First-principles data

compound & space group & functional & result \\
\hline
rhombohedral Li$_{4}$Ni$_{3}$TeO$_{8}$ & #166 & PBE+U & volume of the unit cell (hexagonal axes, 48 atoms) 457.4 Å³ \\
tetragonal RhSF & #131 & r2SCAN & unit-cell volume 86.76 Å³; number of formula units Z 2 \\
orthorhombic Ca$_{2}$Pt$_{2}$CoNiP$_{4}$ & #21 & PET-OMat-S (machine-learned potential) & conventional cell volume (20 atoms) 314.8 Å³; volume per atom 15.74 Å³ \\
monoclinic indium(III) arsenate & #13 & r2SCAN+rVV10 & volume of the unit cell (Z = 2) 127.9 Å³; volume per atom 10.66 Å³ \\